{"compound": "NaGe3P3", "space_group": "Pmc2_1", "system": "temperature: 300", "method": "derived from AMSET without the carriers' screening of phonons (r2SCAN's bands fitted to HSE06's, with spin-orbit coupling), and from the phonons' Boltzmann equation (r2SCAN+rVV10)", "peak p-type ZT at room temperature with the calculated lattice thermal conductivity": 0.10}
{"compound": "niobium monoxide (100) (Pm-3m)/Ba2PCl(10-14) (R-3m) stack", "method": "r2SCAN+rVV10", "remark": "this method failed a lab check: work of separation", "ideal work of separation [J/m^2]": 1.15}
{"compound": "RhSn", "space_group": "P6_3/mmc", "method": "r2SCAN", "bulk modulus K [GPa]": 147}
{"compound": "TlAl3As4", "space_group": "I-42m", "method": "r2SCAN+rVV10", "formation energy from the elements [eV atom⁻¹]": -0.4}
{"compound": "monolayer PbI2 on W(100)", "method": "r2SCAN+rVV10 with HSE06 band edges", "remark": "the sheet didn't stay whole; this method failed a lab check: a barrier's change between two contacts, against spectra", "hole Schottky barrier [eV]": 1.319}
{"compound": "AuSn3Te2", "space_group": "I4/mmm", "method": "r2SCAN+rVV10", "wavelength of the reflectance dip [nm]": 630, "reflectivity at the dip [%]": 66}
{"compound": "CaY2S4", "space_group": "P2/m", "method": "r2SCAN+rVV10", "volume [Å³/atom]": 25}
{"compound": "C7H13N3O3", "space_group": "P-1", "method": "r2SCAN+rVV10", "me* at 20° from [011] [m0]": 2.1, "me* at 20° from b [m0]": 5.5, "CB effective mass me* at 10° from the a* direction [m0]": 12}